First-principles data

r²SCAN+rVV10 gives NaEuO2 (R-3m, rhombohedral) a unit cell volume (hexagonal axes) of 171.4 Å³ and a number of atoms in the cell of 12.
r2SCAN meta-GGA predicts that SrCaSi (Pnma, orthorhombic) has a unit cell volume (Z = 4) of 362.8 Å³ and a volume per atom of 30.23 Å³.
DFT (PBEsol) gives TlSe-type In0.5Ga0.5Te (I4/mcm, tetragonal) a unit cell volume of 451.0 Å³ and a number of atoms in the cell of 16.
GFN1-xTB (tight binding) predicts that B1 silver bromide has a unit cell volume of 201.1 Å³ and a number of atoms in the cell of 8.